First-principles data

Formula  Symmetry  Functional  Result  observed
Co3Pt4Cu  P4/mmm  r2SCAN  energy above hull (E_hull) 0.0 meV/atom; cohesive energy Ec 5.25 eV per atom; electronic density of states at the Fermi level N(EF) 0.65 per eV per atom; γ_bare 12.32 mJ/(mol K²); ρ_calc 15.84 g/cm3; ΔEf with SOC -0.142 eV per atom  -
Sc₂Pt₂Al₃Ge  Cm, no. 8  r2SCAN  energy above hull (E_hull) 59 meV/atom; cohesive energy Ec 5.26 eV per atom; electronic density of states at the Fermi level N(EF) 0.24 per eV per atom; γ_bare 4.48 mJ/(mol K²); ρ_calc 7.70 g/cm3; ΔEf with SOC -0.999 eV per atom  -
Sr3Ir4Ga4  I-43m  r2SCAN  energy above hull (E_hull) 1 meV/atom; cohesive energy Ec 4.74 eV per atom; electronic density of states at the Fermi level N(EF) 0.50 per eV per atom; γ_bare 13.0 mJ/(mol K²); ρ_calc 9.35 g/cm3; ΔEf with SOC -0.625 eV per atom  -
Tl₂Cr₂VSe₆  C2/m, no. 12  r2SCAN  energy above hull (E_hull) 33 meV/atom; cohesive energy Ec 3.57 eV per atom; electronic density of states at the Fermi level N(EF) 0.29 per eV per atom; γ_bare 7.6 mJ/(mol K²); ρ_calc 6.39 g/cm3; ΔEf with SOC -0.726 eV per atom  -
CaLa₃Bi₄  Pm3̄m, no. 221  r²SCAN+rVV10  energy above hull (E_hull) 65 meV/atom; cohesive energy Ec 4.28 eV per atom; electronic density of states at the Fermi level N(EF) 0.57 per eV per atom; γ_bare 10.80 mJ/(mol K²); ρ_calc 7.48 g/cm3; ΔEf with SOC -1.173 eV per atom  -
YFe₂Si₃  Cmcm, no. 63  r2SCAN  energy above hull (E_hull) 61 meV/atom; cohesive energy Ec 5.03 eV per atom; electronic density of states at the Fermi level N(EF) 0.48 per eV per atom; γ_bare 6.78 mJ/(mol K²); ρ_calc 5.45 g/cm3  -
NaCl-type praseodymium phosphide (PrP)  -  r²SCAN+rVV10  energy above hull (E_hull) 0.0 meV/atom; electronic density of states at the Fermi level N(EF) 0.08 per eV per atom; γ_bare 0.40 mJ/(mol K²); ρ_calc 5.44 g/cm3  density = 5.636 g/cm³ (X-ray)
PdBe₅  F4̄3m, no. 216  r2SCAN  energy above hull (E_hull) 0.0 meV/atom; cohesive energy Ec 4.17 eV per atom; electronic density of states at the Fermi level N(EF) 0.15 per eV per atom; γ_bare 2.22 mJ/(mol K²); ρ_calc 4.72 g/cm3  PdBe5 (phase not stated): density = 4.67 g/cm³ (X-ray density)
Hf4TiZn3  P4/mmm  r2SCAN  energy above hull (E_hull) 47 meV/atom; cohesive energy Ec 4.49 eV per atom; electronic density of states at the Fermi level N(EF) 0.66 per eV per atom; γ_bare 12.40 mJ/(mol K²); ρ_calc 10.84 g/cm3; ΔEf with SOC -0.174 eV per atom  -
YNb₂Ge₂  I4/mmm, no. 139  r2SCAN  energy above hull (E_hull) 57 meV/atom; cohesive energy Ec 5.64 eV per atom; electronic density of states at the Fermi level N(EF) 0.31 per eV per atom; γ_bare 3.65 mJ/(mol K²); ρ_calc 7.13 g/cm3  -
ScRu₄Sn₃  I4/mmm, no. 139  r2SCAN  energy above hull (E_hull) 0.0 meV/atom; cohesive energy Ec 5.25 eV per atom; electronic density of states at the Fermi level N(EF) 0.18 per eV per atom; γ_bare 3.44 mJ/(mol K²); ρ_calc 10.29 g/cm3; ΔEf with SOC -0.375 eV per atom  -
Ca₂LaRh₉  R3̄m, no. 166  r2SCAN  energy above hull (E_hull) 17 meV/atom; cohesive energy Ec 5.15 eV per atom; electronic density of states at the Fermi level N(EF) 0.94 per eV per atom; γ_bare 26.6 mJ/(mol K²); ρ_calc 9.07 g/cm3  -